Q: What does r2SCAN+U shifted to the HSE06 gap give for triclinic K₂Co₂PaO₆ in P1, No. 1?
A: The calculated onset above band gap is 0.63 eV, the onset of direct absorption at 10 per μm is 3.36 eV, the direct absorption at 589 nm is 0.00 per μm and the efficiency of an ideal solar cell 0.5 μm thick by direct absorption is 4.1 %.

Task: estimate the r²SCAN result for the Ti 2p core level of TiNiIrZn in I-4m2 (reference: titanium, in space group 194).
Answer: binding energy from the Fermi level 454.31 eV, binding energy shift 0.51 eV, initial state part of the shift 0.36 eV and screening part of the shift 0.15 eV